Simulation summary

## InAs in Pa-3
DFT (PBEsol) results
volume of the unit cell (16 atoms): 409.8 Å³
volume per atom: 25.61 Å³

## Cs2AgBiF6 in Fm-3m
MACE-MPA-0 (machine-learned potential) results
cell volume V (40 atoms): 882.8 Å³

## InBN₂ in R3, No. 146
DFT (PBEsol) results
unit cell volume (hexagonal axes, 36 atoms): 441.0 Å³

## PdSn in Pnma
DFT (PBE) results
cell volume V: 159.7 Å³
number of formula units Z: 4